Simulation summary

| crystal | space group | theory | result | observed |
|---|---|---|---|---|
| rhombohedral Sb | R-3m, rhombohedral | r2SCAN+rVV10 | shear modulus 28.9 GPa; Young's modulus 69.9 GPa; Poisson ratio 0.21; density 6.59 g/cm³; hydrostatic bulk modulus 36.4 GPa; universal anisotropy index 2.9 | shear modulus = 20 GPa (trigonal), Young's modulus = 77.9 GPa (298 K), Poisson's ratio = 0.33 (rhombohedral, polycrystal, derived from measured elastic moduli), density = 6.69 g/cm³ (hexagonal, 293 K), bulk modulus = 39.8 GPa |
| monoclinic Pt(NO3)2 | P21/c, monoclinic | r2SCAN+rVV10 | shear modulus 15.6 GPa; Young's modulus 40.7 GPa; Poisson ratio 0.31; density 4.95 g/cm³; hydrostatic bulk modulus 27.2 GPa; universal anisotropy index 3.5 | - |
| monoclinic C12H19Cl3O2 | P21, monoclinic | r2SCAN+rVV10 | shear modulus 5.7 GPa; Young's modulus 14.2 GPa; Poisson ratio 0.25; density 1.46 g/cm³; hydrostatic bulk modulus 9.5 GPa; universal anisotropy index 1.5 | - |
| trigonal Ni8SiP2 | P-3, trigonal | r²SCAN | shear modulus 66 GPa; Young's modulus 181 GPa | - |
| SrPd2SiP | I4mm | r²SCAN | shear modulus 50.6 GPa; Young's modulus 132 GPa; Poisson ratio 0.30; density 6.65 g/cm³; hydrostatic bulk modulus 110 GPa; universal anisotropy index 0.33 | - |
| Ta2NiP | P21/m | r²SCAN | shear modulus 130 GPa; Young's modulus 333 GPa; Poisson ratio 0.28; density 13.2 g/cm³; hydrostatic bulk modulus 248 GPa; universal anisotropy index 0.27 | - |
| hexagonal intermetallic Zr6NiBi2 | P-62m, hexagonal | r²SCAN | shear modulus 60.5 GPa; Young's modulus 154 GPa; Poisson ratio 0.27; density 8.53 g/cm³; hydrostatic bulk modulus 112 GPa; universal anisotropy index 0.18 | - |